Computed values

At the r2SCAN+rVV10 level, Sr8Bi5Cl (I-4) shows a volume of 36.3 A^3/atom. According to r2SCAN, Ag2PbGaF8 (P2/m) has a volume of 14.4 A^3/atom.